Calculated properties

Task: estimate the HSE06 result for Ag<sub>2</sub>ZnGeSSe<sub>3</sub> [No. 8].
Answer: calculated direct band gap 1.008 eV

Task: estimate the r²SCAN+rVV10 result for KSb<sub>5</sub>S<sub>8</sub> [No. 7].
Answer: mean net atomic charge of K from Bader analysis 0.84 e, mean net atomic charge of Sb from Bader analysis 1.25 e and mean net atomic charge of S from Bader analysis -0.89 e

Q: What does r2SCAN give for CsZnH3 [P21/c]?
A: The upper limit of the phonon spectrum is 1691 cm-1, the average phonon frequency ⟨ω⟩ is 590 cm-1, the Θ<sub>D</sub> from the first moment of the phonon DOS is 1131 K, the widest gap in the phonon density of states is 227 cm-1, the zero-point energy is 109.7 meV per atom and the c<sub>v</sub> at 298 K is 0.375 J/g·K.

Task: estimate the r²SCAN+U result for KCoRhF<sub>6</sub> [No. 149].
Answer: net magnetization 0.25 T